{"formula": "monoclinic C6H6O4", "sg": "P2_1/m", "xc": "r2SCAN+rVV10", "effective mass of electrons along the crystallographic a axis [mₑ]": 2.4, "electron effective mass me* along the b direction [mₑ]": 8.2, "electron effective mass along the c axis [mₑ]": 43}
{"formula": "monoclinic Sr2Ti6O11N2", "sg": "Cm", "xc": "DFT (r2SCAN)", "electron effective mass me* along the b direction [mₑ]": 1.2, "effective mass of electrons along the crystallographic a axis [mₑ]": 2.4, "effective mass of electrons along the ab-plane normal [mₑ]": 14}
{"formula": "monoclinic Rb3La2ErSe6", "sg": "C2/m", "xc": "r2SCAN+rVV10", "electron effective mass me* along the b direction [mₑ]": 0.58, "electron effective mass at 8° from the a axis [mₑ]": 0.59, "effective mass of electrons at an angle of 8° to the normal of the ab plane [mₑ]": 0.70}
{"formula": "Pb2MnPuO6", "sg": "C2/m", "xc": "r2SCAN+U", "conduction-band effective mass at 24° from [101] [mₑ]": 4.7, "electron effective mass me* along the b direction [mₑ]": 6.2, "conduction-band effective mass at 8° from [10−1] [mₑ]": 9.3}
{"formula": "orthorhombic CsGdCoO3", "sg": "Cmcm", "xc": "r2SCAN+U", "electron effective mass along the c axis [mₑ]": 0.66, "effective mass of electrons along the crystallographic a axis [mₑ]": 0.96}
{"formula": "tetragonal ThAgPO", "sg": "P4/nmm", "xc": "DFT (r2SCAN)", "conduction-band effective mass parallel to the ab plane [mₑ]": 0.15, "electron effective mass along the c axis [mₑ]": 0.89}
{"formula": "Ba5Ge2N6", "sg": "C2/c", "xc": "DFT (r2SCAN)", "electron effective mass me* along the b direction [mₑ]": 0.37, "effective mass of electrons at an angle of 12° to the crystallographic c axis [mₑ]": 0.42, "effective electron mass at 12° to the a* axis [mₑ]": 0.46}
{"formula": "tetragonal RbInNpCl6", "sg": "P4_2nm", "xc": "r2SCAN+rVV10", "conduction-band effective mass parallel to the ab plane [mₑ]": 32}
{"formula": "monoclinic C8H6Cu2I2N2", "sg": "P2_1/c", "xc": "r2SCAN+rVV10", "electron effective mass at 15° from the a axis [mₑ]": 7.7, "effective mass of electrons at an angle of 15° to the normal of the ab plane [mₑ]": 23, "electron effective mass me* along the b direction [mₑ]": 32}
{"formula": "rhombohedral Ba8RhP3Cl4", "sg": "R-3m", "xc": "r2SCAN+rVV10", "conduction-band effective mass parallel to the ab plane [mₑ]": 1.1, "electron effective mass along the c axis [mₑ]": 0.78}
{"formula": "FrTl(SeO4)2", "sg": "R-3", "xc": "DFT (r2SCAN)", "conduction-band effective mass parallel to the ab plane [mₑ]": 0.60, "electron effective mass along the c axis [mₑ]": 1.1}
{"formula": "monoclinic Cu2TiS3", "sg": "Cc", "xc": "DFT (r2SCAN)", "effective mass of electrons along the ab-plane normal [mₑ]": 1.1, "effective mass of electrons along the crystallographic a axis [mₑ]": 1.9, "electron effective mass me* along the b direction [mₑ]": 2.3}
{"formula": "monoclinic Bi2NiInO6", "sg": "Pc", "xc": "r2SCAN+U", "electron effective mass at 14° from the a axis [mₑ]": 3.1, "effective mass of electrons at an angle of 14° to the normal of the ab plane [mₑ]": 4.3, "electron effective mass me* along the b direction [mₑ]": 7.9}
{"formula": "tetragonal Cs2TcIBr5", "sg": "I4mm", "xc": "r2SCAN+rVV10", "conduction-band effective mass parallel to the ab plane [mₑ]": 2.3}
{"formula": "rhombohedral La3RhO6", "sg": "R-3", "xc": "DFT (r2SCAN)", "conduction-band effective mass parallel to the ab plane [mₑ]": 12, "electron effective mass along the c axis [mₑ]": 14}
{"formula": "triclinic C17H11Cl2N3O", "sg": "P-1", "xc": "r2SCAN+rVV10", "conduction-band effective mass at 19° from [10−1] [mₑ]": 2.0, "electron effective mass at 20° from the normal to the ac plane [mₑ]": 11, "conduction-band effective mass at 27° from [101] [mₑ]": 49}
{"formula": "tetragonal Rb2OsOCl5", "sg": "I4mm", "xc": "r2SCAN+rVV10", "conduction-band effective mass parallel to the ab plane [mₑ]": 4.8, "electron effective mass along the c axis [mₑ]": 2.5}
{"formula": "rhombohedral Rb2HCl", "sg": "R-3m", "xc": "r2SCAN+rVV10", "conduction-band effective mass parallel to the ab plane [mₑ]": 0.55, "electron effective mass along the c axis [mₑ]": 0.46}
{"formula": "CdSe", "sg": "P42/mnm", "xc": "r2SCAN+rVV10", "conduction-band effective mass parallel to the ab plane [mₑ]": 0.12, "electron effective mass along the c axis [mₑ]": 0.11, "measured": "CdSe (P63mc): electron mass 0.13 m_e (in the basal plane, polaron mass, B parallel to c, cyclotron resonance); CdSe (wurtzite, P63mc): electron mass 0.13 m_e (along c)"}
{"formula": "rhombohedral VHSeS", "sg": "R3m", "xc": "r2SCAN+rVV10", "conduction-band effective mass parallel to the ab plane [mₑ]": 0.97, "electron effective mass along the c axis [mₑ]": 1.1}
{"formula": "orthorhombic MgScRhO4", "sg": "Imma", "xc": "DFT (r2SCAN)", "electron effective mass along the c axis [mₑ]": 0.65, "effective mass of electrons along the crystallographic a axis [mₑ]": 0.70, "electron effective mass me* along the b direction [mₑ]": 0.78}
{"formula": "HoMoO4Cl", "sg": "C2/m", "xc": "DFT (r2SCAN)", "electron effective mass at 25° from the a axis [mₑ]": 1.2, "electron effective mass me* along the b direction [mₑ]": 1.5, "effective mass of electrons at an angle of 25° to the normal of the ab plane [mₑ]": 2.1}
{"formula": "orthorhombic NiCO3", "sg": "Pnma", "xc": "r2SCAN+U", "electron effective mass along the c axis [mₑ]": 12, "effective mass of electrons along the crystallographic a axis [mₑ]": 18, "electron effective mass me* along the b direction [mₑ]": 28}
{"formula": "trigonal GaSF", "sg": "P3m1", "xc": "r2SCAN+rVV10", "conduction-band effective mass parallel to the ab plane [mₑ]": 0.22, "electron effective mass along the c axis [mₑ]": 0.83}